First-principles data

compound & space group & system & theory & DOS within ~0.2 eV of E_F [states/eV per atom] & E(ε) − E(0) [meV per atom] & axial stress under uniaxial loading (tensile positive) [GPa] \\
\hline
TiPdGe & P-62m, hexagonal & -1% uniaxial strain along [1-100] & DFT-r2SCAN & 0.498 & 0.910 & -1.647 \\